First-principles data

triclinic Ac2 Ag1 O8 Pu1 [P-1] by r²SCAN => enthalpy of formation -2.48 eV per atom
hafnium(10-10) contact to ML platinum diselenide by r2SCAN+rVV10 (remark: the sheet didn't stay whole) => unrelaxed interfacial cleavage energy 4.237 J/m², interface distance d 1.846 angstrom, contact work function 3.977 eV, vacuum level (VL) shift due to the added sheet 0.811 eV
B2 PdAl, +1.12% [110]/[001] shear strain by HSEsol => calculated Eg 0.00 eV
tetragonal Au1 Hf1 In1 Zr1 [P4mm] by r²SCAN => plasma energy 4.56 eV, Fermi velocity vF (rms) 4.94 ×10⁵ m/s, ρλ 12.5 ×10⁻¹⁶ Ω m², minimum plasma frequency 3.60 eV, plasma frequency along the direction where it is highest 4.97 eV, product of bulk resistivity and mean free path (ρ0λ) along the optimal axis 10.3 ×10⁻¹⁶ Ω m²
orthorhombic Mo1 V1 Zr1 [Imma], (010) facet by r²SCAN => specific surface energy 2.48 J/m²
rhombohedral Ca1 Mg1 Sc2 Zn4 [R-3m] by r²SCAN => ħω_p (intraband, unscreened) 4.61 eV, lowest bare plasma energy over all polarisations 4.48 eV, lowest plasmon energy 12.32 eV, Q_LSP (−ε′/ε″) at 633 nm 0.07, solar absorptivity of the opaque material 40 %, VLT (10 nm film) 29 %
orthorhombic scandium monogermanide [Cmcm] by r²SCAN => imaginary dielectric function ε2 (interband only) at 0.5 eV 11, imaginary dielectric function ε2 (interband only) at 0.75 eV 21, imaginary dielectric function ε2 (interband only) at 1 eV 30, imaginary dielectric function ε2 (interband only) at 1.25 eV 17, imaginary dielectric function ε2 (interband only) at 1.5 eV 14, imaginary dielectric function ε2 (interband only) at 2 eV 12
orthorhombic Mg1 O3 V1 [Cmcm] by DFT (HSE06) => HSE06 band gap before the G0W0 quasiparticle correction 4.21 eV
CdSnO3 [R32] by PBEsol+D3(BJ) (remark: without LO-TO splitting) => maximum zone-center phonon frequency (no LO-TO splitting) 620 1/cm
Sr2RuAlO6 [Fm-3m] by HSE (remark: not the ground state) => unit cell dimension a 7.678 angstrom, crystallographic density Dx 5.859 g/cm3, mean nearest-neighbour (NN) spacing 2.071 angstrom, minimum first-shell distance around Al 1.907 angstrom, distance from Al to its farthest first-shell neighbor 1.907 angstrom
orthorhombic Ba1 Cd1 Po2 [Pnma], (111) facet by r2SCAN+rVV10 => specific surface energy 0.50 J/m²
Cu2CaGeSe4 [I-42m] by PET-MAD-S 1.6 (machine-learned potential) => frequency of the lowest Γ-point optical mode (negative values denote imaginary frequencies) 45.97 1/cm
cubic Cu1 Ni1 Ti1 Zn1 [F-43m] by DFT-LDA => volume 12.1 Å³/atom
AuSn2 [R-3m] by LDA+SOC => calculated Eg 0.00 eV; vs measured: AuSn2 (Pbca): band gap = 0 eV (a metal, no gap)
YAg7Zn5 [Imm2] by r²SCAN => C_abs/V of a small sphere in water (400–700 nm) 23 μm²/μm³, C_abs/V of a small sphere in water (700–1350 nm) 2.4 μm²/μm³
tetragonal Cu2 La2 O2 S1 Se1 [P4mm] by r2SCAN with spin–orbit coupling => undoped thermopower S at 900 K with relaxation time inversely proportional to the DOS -860 μV/K
tetragonal zirconium silicon telluride [P4/nmm], sheet, 1-layer by r2SCAN+D3(BJ) => cleavage energy 0.51 J/m²
monoclinic Se3 Y1 [C2] by r2SCAN+rVV10 => ΔE(VB1–VB2) 0.29 eV
orthorhombic Ag2 Ge1 Mn1 Se4 [Pmn21] by r2SCAN+rVV10 => calculated minimum direct band gap 0.75 eV
monoclinic Ir1 La4 S1 Te2 [P2/m] by r2SCAN+rVV10 => average imaginary part of the interband relative permittivity (800–2500 nm) 11
orthorhombic Ru5 Y6 Zn1 [Immm] by r²SCAN => mean Y Bader volume 14.8 Å³, mean Ru Bader volume 25.8 Å³, mean Zn Bader volume 21.8 Å³
R-3m RbErO2(0001) on R-3m Sr2NI(0001) by r2SCAN+rVV10 => work of separation 0.185 J/m², shortest distance across the interface 3.68 angstrom, dipole potential step across the interface -2.17 eV
cubic As1 Rh1 Te1 [P213] by r2SCAN+D3(BJ)-ATM (remark: doubtful) => one-third of the trace of the high-frequency dielectric tensor 21.63, directionally averaged long-wavelength refractive index 4.651
monoclinic ordered Hf0.75Ti0.25O2 [C2/m], -2.4% biaxial strain parallel to (001) by GGA-PBEsol => frequency of the lowest Γ-point optical mode (negative values denote imaginary frequencies) 69.49 1/cm, one-third of the trace of the high-frequency dielectric tensor 5.462, directionally averaged long-wavelength refractive index 2.337